When SnGa4Se7 in Pc, monoclinic is calculated with r2SCAN+rVV10, the unit cell volume (24 atoms) is 632.9 Å³.

When SnHgTlKTe4 in I222, orthorhombic is calculated with r2SCAN+rVV10, the unit-cell volume is 525.9 Å³ and the number of atoms in the cell is 16.